Simulation summary

Task: estimate the GGA-PBE result for cubic GeTe (space group Fm-3m).
Answer: unit cell volume 217.8 Å³ and number of atoms in the cell 8

Q: What does PBE+U give for ScMn2NbO6 (space group R3)?
A: The conventional cell volume (hexagonal axes, 30 atoms) is 361.5 Å³.

Q: What does r2SCAN+U give for Bi2NiCoO6 (space group P2_1/c)?
A: The unit cell volume (Z = 2) is 225.6 Å³.

Task: estimate the r2SCAN+rVV10 result for Sr2CuO2Se (space group P4/mmm).
Answer: unit cell volume 104.8 Å³ and number of atoms in the cell 6

Task: estimate the PET-OMAD-S (machine-learned potential) result for Pt4Pd3Au5 (space group Cm).
Answer: cell volume V 375.0 Å³ and number of atoms in the cell 24

Task: estimate the HSE result for Au3Cu (space group Cmmm).
Answer: unit cell volume (8 atoms) 129.5 Å³

Task: estimate the GGA-PBE result for MgCd2ZnSe4 (space group Pm).
Answer: conventional cell volume 220.0 Å³ and number of formula units Z 1

Task: estimate the r²SCAN result for Cs2SrSn2Se2S2 (space group C2/m).
Answer: unit cell volume (18 atoms) 615.5 Å³ and volume per atom 34.19 Å³